DFT results

Within PET-MAD-S 1.6 (machine-learned potential), MgHg4S5 (space group I-4m2) is found to have a cell volume V of 508.2 Å³ and a number of atoms in the cell of 20.

Within PET-MAD-S 1.6 (machine-learned potential), AuCuAl2 (space group #11) is found to have a cell volume V of 124.5 Å³, a number of atoms in the cell of 8 and a volume per atom of 15.56 Å³.